tetragonal tantalum rhodium boride (Ta2RhB2) (space group #127) / r2SCAN meta-GGA / Vzz at the Ta nucleus 9.44 ×10²¹ V/m² / Ta quadrupolar asymmetry parameter ηQ 0.57 / modulus of the tantalum nuclear quadrupole coupling e²Qq/h 724 MHz / highest Ta NQR frequency 150 MHz / Vzz at the Rh nucleus -9.05 ×10²¹ V/m² / Rh quadrupolar asymmetry parameter ηQ 0.00